Computed values

formula & symmetry & system & method & remark & result & lab value \\
\hline
Hf & P6/mmm & at 600 K & DFT-r2SCAN & metallic, and in good metals electrons carry most of the heat; by r2SCAN, their part is 20 W/(m K) at 300 K; the lattice part leaves out scattering by electrons, so may be too high & lattice thermal conductivity 4.5 W m-1 K-1; lattice thermal conductivity without isotope scattering 4.5 W m-1 K-1; polycrystalline lattice thermal conductivity (100 nm grain size) 3.6 W m-1 K-1; lattice thermal diffusivity 2.4 mm²/s; isochoric heat capacity Cv 1.87 MJ/(m³ K); heat-capacity-weighted anharmonic linewidth (% of frequency) 2.9 & - \\
Mg1 Mn1 O6 Tl2 & R3 & - & DFT-r2SCAN & - & average electron effective mass 0.37 m₀ & - \\
As1 O3 Rb3 & P2$_{1}$3 & - & DFT-r2SCAN & - & Rb 4p orbital occupancy per atom 6.0; centre of gravity of the occupied Rb 4p states with respect to the top of the valence band -10.53 eV; As 4s orbital occupancy per atom 1.1; centre of gravity of the occupied As 4s states with respect to the top of the valence band -7.08 eV; As 4p orbital occupancy per atom 1.9; centre of gravity of the occupied As 4p states with respect to the top of the valence band -3.35 eV & - \\
tetragonal BaO$_{2}$ & - & - & DFT-r2SCAN & - & bandgap pressure coefficient α$_{P}$ -0.8 meV/GPa; calculated slope of E$_{g}$ versus the natural logarithm of volume 0.06 eV; calculated derivative of the smallest direct gap with respect to ln V 0.06 eV; inverse volume compressibility 77.1 GPa & bulk modulus = 105 GPa \\
Ga3 In3 S2 Se4 & P3m1 & Sb$_{\mathrm{Se}}$ defect (site 1 of 4), site fraction 1/12 & rVV10 & - & calculated energy of the lowest unoccupied state relative to the highest occupied state 0.000 eV & - \\
Se1 Sn1 & Cmcm & - & r2SCAN+rVV10 shifted to the HSE06 gap & - & calculated absorption onset energy minus bandgap 0.85 eV; direct absorption edge (α = 10 μm⁻¹) 2.11 eV; ideal solar cell efficiency for a 0.5 μm thick absorber with direct absorption only 12.2 % & - \\
Ca4 Rh1 Sb1 & C2/c & 121Sb Mössbauer spectrum & DFT-r2SCAN & - & Sb isomer shift relative to InSb 1.07 mm/s; Sb quadrupole interaction eQV_zz -3.42 mm/s; EFG V$_{zz}$ (Sb) 7.81 ×10²¹ V/m²; quadrupole asymmetry parameter for antimony 0.01 & - \\
Cr1 F4 & I4$_{1}$md & - & r2SCAN+U shifted to the HSE06 gap & - & long-wavelength limit of the optical refractive index n$_{∞}$ 1.70; ion-clamped dielectric constant 2.88; refractive index at 589 nm 1.73; static electronic birefringence 0.018; 589 nm birefringence 0.025; V$_{d}$ 29 & - \\
Be2GeSiP4 & I-4 & - & DFT-r2SCAN & - & compression modulus 95 GPa & - \\
AgMg2InTe4 & I-42m & - & r2SCAN+rVV10 & - & m$_{e}$* (∥ ab) 0.17 m₀; m$_{e}$* along c 0.20 m₀ & - \\
TiSHCl & R3m & +0.8% biaxial strain in the (0001) plane & r2SCAN+D3(BJ) & - & average volume per atom 14.7 Å3/atom & - \\
CsGd2CuSeS3 & Cmcm & - & DFT-HSE06 & - & calculated band gap 2.06 eV & - \\
Be2 K2 Na4 O5 & P4$_{2}$/mnm & - & DFT-r2SCAN & - & mean onsite force constant of the potassium atoms 55 N/m; mean onsite force constant of the sodium atoms 69 N/m; mean onsite force constant of the beryllium atoms 305 N/m; mean onsite force constant of the oxygen atoms 184 N/m & - \\
Ba1 F4 K1 Li1 & Cmcm & - & DFT-r2SCAN & - & energy above the ground-state hull 16 meV/atom; E$_{coh}$ 4.67 eV/atom; mass per unit volume 4.13 g/cm3 & - \\
Mg3 Se2 Te1 & Cc & - & r2SCAN+rVV10 & - & effective mass m$_{n}$* for electrons 12° away from the a axis 0.21 m₀; electron effective mass along b 0.21 m₀; m$_{e}$* (12° from c*) 0.21 m₀ & - \\
Ga4 O9 Sr3 & P$\bar{1}$ & - & DFT-r2SCAN & - & nearest-neighbour bond length d(Ga–O) 1.81 Å; nearest-neighbour bond length d(Sr–O) 2.39 Å & - \\